formula & space group & system & functional & remark & result \\
\hline
cubic Cd$_3$MgS$_4$ & P$\bar{4}$3m & - & r2SCAN + spin-orbit coupling & - & valence-band spin-orbit splitting Δ$_{SO}$ 0.054 eV; valence-band spin splitting 1 meV; conduction band spin-splitting energy 0.00 meV \\
cubic MnSe$_4$Y$_2$ & Fd$\bar{3}$m & neutral Se vacancy, 28-atom simulation cell & r2SCAN+rVV10 & doubtful: the moment doesn't fit the electron count, so bands are partly filled on this k-mesh & net spin magnetic moment per cell 18.11 Bohr magnetons; highest spin magnetic moment among all atomic sites 4.459 Bohr magnetons \\
Xe(110) (Fm$\bar{3}$m) on top of GaSb(110) (F$\bar{4}$3m) & - & - & r2SCAN+rVV10 with HSE06 band edges & - & valence band offset of Xe with respect to GaSb -3.76 eV; conduction band offset of Xe with respect to GaSb 2.60 eV \\
rhombohedral Cs$_3$H$_4$I$_4$Rb$_5$S$_4$ & R3m & - & r2SCAN+rVV10 & - & E$_f$ -1.24 eV atom⁻¹ \\
hexagonal La$_5$Pb$_3$S & P6$_3$/mcm & - & r²SCAN & - & nearest-neighbour La–S distance 2.96 angstrom; nearest-neighbour La–Pb distance 3.34 angstrom \\
rhombohedral CaCl$_2$Hg & R$\bar{3}$m & +3.38% shear deformation between [0001] and [11$\bar{2}$0] & r²SCAN & - & strain energy per atom 0.241 meV atom⁻¹; shear stress component 0.068 GPa \\
tetragonal Se$_2$Sn & I$\bar{4}$2d & ε_[110] = -4.5%, uniaxial & PBEsol & doubtful: it relaxed to a cell whose proportions differ from the given one's by over 8% & lowest zone-center optical phonon frequency (negative if imaginary) 21.38 1/cm \\
monoclinic Cl$_5$NpRb & C2/c & - & r2SCAN+U & - & magnitude of the spin contribution to the neptunium magnetic moment in the presence of SOC 2.70 Bohr magnetons \\
monoclinic Al$_2$CaO$_6$Si & Cc & - & r²SCAN & - & m$_e$* at 13° from a 0.43 m0; effective mass of electrons along the crystallographic b axis 0.47 m0; electron effective mass at 13° from c* 0.48 m0 \\
tetragonal Ba$_2$In$_2$O$_5$ & P4/mmm & conduction electrons & HSE06 + spin-orbit coupling & - & thermoelectric power at 900 K and a carrier density of 1e+18 cm⁻³ -462 μV/K; thermoelectric power at 900 K and a carrier density of 1e+19 cm⁻³ -268 μV/K; thermoelectric power at 900 K and a carrier density of 1e+20 cm⁻³ -104 μV/K \\
tetragonal LaPtSr$_2$ & P4/nmm & (101) face, top layer SrLa, then Pt & r²SCAN & - & direction-averaged surface stress (tensile positive) 0.1 N/m \\
hexagonal Cu$_4$LaPd & P$\bar{6}$m2 & - & r²SCAN & - & average volume per atom 16.1 Å³ per atom \\
amorphous silicon-oxygen (33.3 at.% Si and 66.7 at.% O) & - & holes trapped by the film itself, averaged over sites & HSE06 & this method failed its lab check; a learned potential made the glass; HSE06 spreads holes too much in silica; often metastable & (+1/+2) level relative to the valence band maximum -1.05 eV; (+1/+2) level's depth below the conduction band minimum 8.53 eV; (0/+2) level relative to the valence band maximum -0.54 eV; (0/+2) level's depth below the conduction band minimum 8.02 eV \\
monoclinic Au$_6$Pd$_3$Pt & P2$_1$/m & - & r²SCAN & - & N(E$_F$) with SOC 0.42 per eV per atom \\
triclinic Cl$_{14}$NaPa & P1 & - & r2SCAN+rVV10 & - & average Bader charge of Na 0.90 e; average Bader charge of Pa 2.67 e; average Bader charge of Cl -0.26 e \\
orthorhombic Ba$_2$Cu & Pnma & - & r2SCAN+rVV10 & - & cohesive energy 2.85 eV atom⁻¹; crystal density 4.27 g/cm3 \\
monoclinic SnTe$_4$Y$_4$ & C2/m & temperature: 300 K & r2SCAN+rVV10 & metallic, and in good metals electrons carry most of the heat; the lattice part leaves out scattering by electrons, so may be too high & lattice component of thermal conductivity (κ$_l$) 4.6 W/m-K; isotopically pure lattice thermal conductivity 4.7 W/m-K; lattice thermal conductivity at a grain size of 100 nm 2.9 W/m-K; phonon thermal diffusivity D$_{ph}$ 3.7 mm²/s; heat capacity at constant volume (C$_v$) 1.24 MJ/(m³ K); anharmonic linewidth/frequency (heat-capacity-weighted, %) 0.74 \\
pyrite-type P$_2$Pt & - & H interstitial & r2SCAN with HSE06 band edges & - & ZPL of the conduction-band-to-defect transition (initial charge state 0) 0.97 eV; lattice relaxation energy for electron capture by the 0 charge state 0.18 eV; mean phonon energy ħω for electron capture at q = 0 157 meV; lower limit of the Huang-Rhys parameter for electron capture at q = 0 1.2; classical barrier for nonradiative electron capture in the 0 charge state 0.84 eV; emission peak energy for radiative electron capture in charge state 0 0.79 eV \\
orthorhombic B$_4$NiZr & Pbam & - & r²SCAN & - & D(E$_F$) 0.29 per eV per atom \\
tetragonal O$_5$Pr$_2$Se$_2$Zr$_2$ & I4/mmm & - & r²SCAN & - & E$_f$ -3.28 eV atom⁻¹ \\
tetragonal Ag$_3$Ni$_4$ & I4/mmm & - & PET-OMat-S (machine-learned potential) & - & average volume per atom 13.7 Å³ per atom \\
La3Pd3In2Sn & Amm2 & - & r²SCAN & - & absorptive part of the interband relative permittivity at 3 eV 11; absorptive part of the interband relative permittivity at 5 eV 7.9 \\
tetragonal BrHOSn & P$\bar{4}$2$_1$c & without spin polarization & r2SCAN+rVV10 & - & average volume per atom 19.2 Å³ per atom \\
Pnma Ir3Si4(100) on Pm-3m LaMg(100) & - & - & r2SCAN+rVV10 & - & interfacial work of separation 3.20 J/m2; minimum atom–atom distance between film and substrate 2.80 angstrom; Φ(Ir$_3$Si$_4$) − Φ(LaMg) 2.38 eV \\